Compound; Symmetry; System; Theory; Result
(1 0 3)-oriented Sr2Cu2ZnO2S2 surface; I4/mmm, no. 139; outermost layer a half-occupied layer of ZnO, subsurface Sr, from the bulk band edges; hybrid DFT (HSE06); conduction band minimum below the vacuum level 1.7 eV
LaCo4Sn3Sb9; R3, no. 146; temperature: 600, bands: hse06, carriers: electrons, doping: 19; perturbation theory (r²SCAN); electronic relative permittivity εel provided to AMSET 33.4
boron subarsenide (B6As); -; (01-12) slab, outermost layer 3 B, subsurface As; DFT (r2SCAN); outward shift δz of outer B atoms with respect to mid-slab -0.18 angstrom
Fe5Ni4; I4/mmm, no. 139; -; DFT (r2SCAN); average volume per atom 11 Å³/atom
Eu(SCN)2; C2/c, no. 15; -; DFT (r2SCAN); "C11 45.5 GPa; C12 26.4 GPa; C13 15.3 GPa; C22 54.8 GPa; C23 21.6 GPa; C33 54.2 GPa"
Cd2SbCl; I-42d, no. 122; -; r²SCAN+rVV10; energy separation between the two highest valence bands 0.14 eV
GdAg2; I4/mmm; -; DFT (r2SCAN); "average Bader charge of Gd 1.51 e; average Bader charge of Ag -0.75 e"
Mg3IrO6; R3, no. 146; u: 5.3, double counting: following, bands: pbesol, kelvin: 600; PBEsol+DMFT at 600 K with U = 5.3 eV and no U on the anions; share of the density of states projected onto magnetic ions at the poorer gap edge in dynamical mean-field theory (0 if there is no gap or a wide band sets it) 0.00 %
ZrRh4Al5; P4/mmm; -; DFT (r2SCAN); "C11 316 GPa; C12 111 GPa; C13 130 GPa; C33 249 GPa; C44 121 GPa; C66 101 GPa"
Au3F8; P2_1/c, no. 14; -; r²SCAN+rVV10; "E_hull 0.0 meV atom⁻¹; cohesive energy of the solid 2.82 eV/atom; mass density 8.01 g/cm³; DFT+SOC formation energy -1.158 eV/atom"
BaAu3As3; Pm-3n, no. 223; -; r²SCAN+rVV10; "optical reflectivity R at 450 nm 51 %; optical reflectivity R at 550 nm 55 %; optical reflectivity R at 633 nm 55 %; optical reflectivity R at 650 nm 54 %"
Mg3Ag4Al; I4/mmm, no. 139; in the Mg3Pd4Al lattice; SG4; electronic DOS in a window of about ±0.2 eV centered on the Fermi energy 0.211 states/eV per atom